{"formula": "Sc₂In", "sg": "P6₃/mmc, no. 194", "xc": "r²SCAN", "remark": "the magnetic order is undecided", "total spin moment per formula unit [μB]": 0.94}
{"formula": "Sr₃Al₂O₆", "sg": "R3̄m, no. 166", "xc": "r²SCAN", "total spin moment per formula unit [μB]": 0.00}
{"formula": "Cr₃Ru", "sg": "P4/mmm, no. 123", "xc": "r²SCAN", "total spin moment per formula unit [μB]": 1.97}
{"formula": "Ta₄Nb₃Co₆", "sg": "R3̄m, no. 166", "xc": "r²SCAN", "total spin moment per formula unit [μB]": 0.00}
{"formula": "Sr₇Mn₄AlSb₄O₂₄", "sg": "P1, no. 1", "xc": "r²SCAN", "remark": "the magnetic order is undecided", "total spin moment per formula unit [μB]": 0.59}
{"formula": "Cs2ThCl6", "sg": "Fm-3m", "xc": "r²SCAN+rVV10", "total spin moment per formula unit [μB]": 0.00}
{"formula": "Sm₂ZnIn", "sg": "P4/mmm, no. 123", "xc": "PBEsol+SOC", "remark": "another spin order may be lower", "total spin moment per formula unit [μB]": 11.94}
{"formula": "BaNH", "sg": "P4/nmm, no. 129", "xc": "r²SCAN+rVV10", "total spin moment per formula unit [μB]": 0.00}
{"formula": "Cu₃In₂GaSe₆", "sg": "C2, no. 5", "xc": "r²SCAN", "total spin moment per formula unit [μB]": 0.00}
{"formula": "Sb2Se", "sg": "P-3m1", "xc": "optB86b-vdW", "total spin moment per formula unit [μB]": 0.00}
{"formula": "ScAlO3", "sg": "R-3", "xc": "r²SCAN", "total spin moment per formula unit [μB]": 0.00}
{"formula": "MgHf₃N₄", "sg": "Pm3̄m, no. 221", "xc": "GGA-PBEsol", "total spin moment per formula unit [μB]": 0.00}
{"formula": "Tm₂Cd₄Zn₃", "sg": "C2/m, no. 12", "xc": "r²SCAN", "remark": "4f moments left out", "total spin moment per formula unit [μB]": 0.00}
{"formula": "SrMn(PO₄)₂", "sg": "C2/c, no. 15", "xc": "r²SCAN+U", "total spin moment per formula unit [μB]": 0.00}
{"formula": "LaCrCl₅F", "sg": "I4mm, no. 107", "xc": "HSE", "remark": "another spin order may be lower", "total spin moment per formula unit [μB]": 3.00}
{"formula": "CuAu-ordered CuInTe2", "sg": "P-4m2", "xc": "GGA-PBE", "total spin moment per formula unit [μB]": 0.00}
{"formula": "Mg2Cr3N5", "sg": "R-3m", "xc": "r²SCAN", "total spin moment per formula unit [μB]": 0.00}
{"formula": "Nb₂SeS₂", "sg": "P2₁/m, no. 11", "xc": "optB88-vdW", "total spin moment per formula unit [μB]": 0.00}
{"formula": "chalcopyrite AgAlTe₂", "xc": "r²SCAN+rVV10", "total spin moment per formula unit [μB]": 0.00}
{"formula": "CuZnF₅", "sg": "C2/m, no. 12", "xc": "GGA-PBEsol", "remark": "another spin order may be lower", "total spin moment per formula unit [μB]": 1.09}
{"formula": "RhPt2Ni5", "sg": "I4/mmm", "xc": "LDA", "remark": "another spin order may be lower", "total spin moment per formula unit [μB]": 3.17}
{"formula": "DyFeSi", "sg": "P4/nmm, no. 129", "xc": "r²SCAN", "remark": "4f moments left out", "total spin moment per formula unit [μB]": 0.00}
{"formula": "Ta5Mo5S2", "sg": "Immm", "xc": "r²SCAN+rVV10", "total spin moment per formula unit [μB]": 0.00}
{"formula": "NaCuNi2F8", "sg": "Cmmm", "xc": "r²SCAN+U", "total spin moment per formula unit [μB]": 0.00}
{"formula": "Cu₂Cd₂O₅", "sg": "C2/c, no. 15", "xc": "r²SCAN", "total spin moment per formula unit [μB]": 0.00}
{"formula": "Tl₄Os₃TaO₁₂", "sg": "C2, no. 5", "xc": "r²SCAN+rVV10", "total spin moment per formula unit [μB]": 0.00}
{"formula": "MoCo3", "sg": "Pmmn", "xc": "r²SCAN", "remark": "another spin order may be lower", "total spin moment per formula unit [μB]": 1.99}
{"formula": "Hf₂PS₂", "sg": "R3̄m, no. 166", "xc": "r²SCAN+rVV10", "total spin moment per formula unit [μB]": 0.00}
{"formula": "NdY", "sg": "R-3m", "xc": "LDA (VWN)", "remark": "not the ground state", "total spin moment per formula unit [μB]": 4.11}
{"formula": "alpha-ZnAl₂S₄", "xc": "rev-vdW-DF2", "total spin moment per formula unit [μB]": 0.00}
{"formula": "Cu2SiTe2Se", "sg": "Cmc21", "xc": "r²SCAN", "total spin moment per formula unit [μB]": 0.00}
{"formula": "Pd₂O₃", "sg": "Cmmm, no. 65", "xc": "r²SCAN", "remark": "the magnetic order is undecided", "total spin moment per formula unit [μB]": 0.14}